Simulation summary

[hybrid DFT (HSE06)] SrLaAl₂Si₂ (space group P3̄m1, no. 164): density of states within about 0.2 eV of the Fermi level = 0.381 states/eV per atom, shear modulus (Hill average) = 51.55 GPa, Young's modulus (Hill average) = 122.9 GPa, elastic constant C11 = 165.9 GPa, elastic constant C12 = 44.84 GPa, elastic constant C13 = 32.67 GPa
[r²SCAN+U+rVV10] Cs₂NiO₂ (space group I4/mmm, no. 139): shear modulus = 10.6 GPa, Young's modulus = 28.3 GPa, Poisson ratio = 0.34, density = 4.65 g/cm³, hydrostatic bulk modulus = 28.6 GPa, universal anisotropy index = 1.2
[DFT-LDA] KAgF6 (space group R-3m), at 1.5 GPa: lowest optical phonon at the zone centre (negative if imaginary) = -67.79 cm⁻¹, mean electronic relative permittivity = 3.520, long-wavelength refractive index (mean over directions) = 1.876
[DFT (r2SCAN)] Mg₃In₁₁ (space group Immm, no. 71): interband ε2 (3 eV) = 6.0, interband ε2 (5 eV) = 1.1
[r²SCAN+rVV10] Y₂P (space group R3̄m, no. 166): elastic constant (C11) = 106 GPa, elastic constant (C12) = 46.2 GPa, elastic constant (C13) = 30.7 GPa, elastic constant (C33) = 100 GPa, elastic constant (C44) = 30.4 GPa, elastic constant (C14) = -8.3 GPa
[DFT (r2SCAN)] Y₃BC₃ (space group P4/mmm, no. 123): calculated band gap = 0.00 eV
[DFT (r2SCAN)] ScPdPtAu (space group I4̄m2, no. 119): bulk modulus = 169 GPa
[MACE-MPA-0 (machine-learned potential)] LaYMn2Co2Sb4 (space group C222) (remark: doubtful: it relaxed to a cell whose proportions differ from the given one's by over 8%): volume = 21.0 Å³ per atom
[r²SCAN+rVV10] CsNaOsCl6 (space group C2): volume = 32.1 Å³ per atom
[DFT (r2SCAN)] AgAlSi₂O₆ (space group C2/c, no. 15), O 1s level, reference: IrO2, in space group 136: binding energy from the valence band top = 530.38 eV, binding energy shift = 0.38 eV, initial state part of the shift = -2.53 eV, screening part of the shift = 2.91 eV
[DFT (r2SCAN)] Mg3BeTe4 (space group Pmn21): formation energy = -0.89 eV per atom
[DFT (r2SCAN)] SrLa₂Rh₂ (space group C2/m, no. 12): mean interband ε2 from 800 to 2500 nm = 25